Simulation summary

According to HSE06, La2FeCrO6 [P2_1/c] has a magnetic moment per formula unit of 2.0 μB.
According to PBE, Cr6AuGe4 [R-3m] has a net magnetic moment of 0.00 μB per formula unit.
At the r2SCAN+rVV10 level, Rb2MoCl4Br2 [I4/mmm] (remark: another spin order may be lower) shows a total magnetic moment of 2.00 μB/formula unit.
At the r²SCAN level, VNi2Ir [Pmmn] shows a total spin moment per formula unit of 0.09 μB.
At the LDA level, RhCo [Pmmn] shows a net magnetic moment of 1.66 μB per formula unit.
According to r²SCAN, Rb4RhO4 [C2/m] (remark: another spin order may be lower) has a total magnetic moment of 3.00 μB/formula unit.
At the HSE06+D3 level, Th2S3 [Pnma] shows a net magnetic moment of 0.00 μB per formula unit.
At the r²SCAN level, Rb2GdInO4 [P-3m1] shows a magnetic moment of 0.00 μB/formula unit.
According to r²SCAN, Li8Pb5 [I4/mmm] has a net moment of 0.00 μB/formula unit.
According to r²SCAN, Tl2PbSb [P4/nmm] has a total magnetic moment per formula unit of 0.00 μB.
According to MS-PBEl, Cu2MnAlO4 [P-3m1] (remark: another spin order may be lower) has a total spin moment of 4.0 μB/formula unit.
According to r2SCAN+rVV10, Li2SnF6 [P-31m] has a total magnetic moment of 0.00 μB/formula unit.
At the r²SCAN level, LiAc2TaO6 [P2_1/m] shows a total spin moment of 0.00 μB/formula unit.
At the PBEsol level, YFe3IrAs12 [R-3] shows a magnetic moment per formula unit of 0.00 μB.
At the PBE level, B2 CoFe [Pm-3m] shows a total magnetic moment per formula unit of 4.51 μ_B.
At the r²SCAN level, Hf2MnCo [Fm-3m] shows a magnetic moment of 0.00 μB/formula unit.
At the r2SCAN+rVV10 level, BaSr11Al4O16F4 [P422] shows a magnetic moment per formula unit of 0.00 μB.
At the PBE level, L11 CoPt [R-3m] shows a total spin moment of 2.11 μB/formula unit.
At the r²SCAN level, TiWCrMn [F-43m] shows a net moment of 0.8 μB/formula unit.
According to r2SCANh, Sn4GeSbI [Fdd2] has a magnetic moment per formula unit of 0.00 μB.
At the optB88-vdW level, Cs2RuF2I4 [I4/mmm] (remark: another spin order may be lower) shows a magnetic moment of 2.00 μB per formula unit.
According to PBEsol+SOC, MnAl [P4/mmm] (remark: other calculations of this phase find no net moment) has a net moment of 1.83 μB/formula unit.
According to r2SCAN+U, Cd2CoFeO6 [P2_1/c] has a total magnetic moment of 7.0 μB/formula unit.
According to r²SCAN, MnNi4 [I4/m] has a magnetic moment of 6.47 μB/formula unit.
At the LDA level, CrSi4NbN6 [P-3m1] (remark: another spin order may be lower) shows a magnetic moment per formula unit of 3.21 μB.
According to r²SCAN, Fe5Pd7 [P4/mmm] has a magnetic moment of 18.40 μB per formula unit.
According to HSE06+D3, KC2N3 [C2/c] has a total spin moment of 0.00 μB/formula unit.
At the HSE06+D3(BJ) level, V2Sn3S7Se3 [P3m1] (remark: another spin order may be lower) shows a net magnetic moment of 2.00 μB/formula unit.
At the PBEsol level, BaNiBiO6 [P312] (remark: another spin order may be lower) shows a net magnetic moment of 1.00 μB per formula unit.
At the PBEsol level, MgTi2Cu3 [P4/mmm] (remark: another spin order may be lower) shows a magnetic moment per formula unit of 1.18 μB.
According to r²SCAN, Ba3InO [Imma] has a total spin moment of 0.79 μB/formula unit.
According to r²SCAN, Cu4IrO4 [I4/mmm] has a net magnetic moment of 0.00 μB per formula unit.